Compound  Space group  Functional  Volume of the unit cell (hexagonal axes) [Å³]  Number of formula units Z
TlTaO3  R-3  hybrid DFT (HSE06)  617.7  6